First-principles data

According to GGA-PBEsol, CuInSTe (I212121, orthorhombic) has a volume of the conventional unit cell of 398.6 Å³ and a number of formula units Z of 4.
According to r²SCAN, LiMgPb (P-62m, hexagonal) has a cell volume V of 206.5 Å³ and a number of formula units Z of 3.
According to GGA-PBE, C15 Zn2Zr has a unit cell volume of 405.7 Å³ and a number of formula units Z of 8.
According to HSE, MoNi2Ru (P4/mmm, tetragonal) has a unit cell volume of 49.31 Å³ and a number of atoms in the cell of 4.
At the GGA-PBEsol level, SnPbSi (P3m1) shows a cell volume of 187.1 Å³, a number of atoms in the cell of 6 and a volume per atom of 31.18 Å³.
At the GGA-PBEsol level, CuAl2 (copper dialuminide) (P2/m, monoclinic) shows a unit cell volume of 85.04 Å³ and a number of formula units Z of 2.
According to MACE-MPA-0 (machine-learned potential), YbCd2 (P63/mmc) has a conventional cell volume (12 atoms) of 308.3 Å³.
At the r²SCAN level, AlIn2N8Sc4Y (C2/m, monoclinic) shows a conventional cell volume (32 atoms) of 378.9 Å³ and a volume per atom of 11.84 Å³.
According to GGA-PBEsol, Mg2N3Ta (C2/m, monoclinic) has a unit cell volume of 248.1 Å³ and a number of atoms in the cell of 24.
At the MACE-MPA-0 (machine-learned potential) level, Sc8Ni6InSn (P2/m) shows a unit cell volume of 281.1 Å³, a number of formula units Z of 1 and a volume per atom of 17.57 Å³.
According to r²SCAN, Ru3Al4 (R-3m) has a cell volume (hexagonal axes) of 309.3 Å³ and a number of formula units Z of 3.
According to PET-OMat-S (machine-learned potential), Cd2Zn3S2Te3 (R3m) has a unit cell volume (hexagonal axes) of 845.3 Å³ and a number of formula units Z of 3.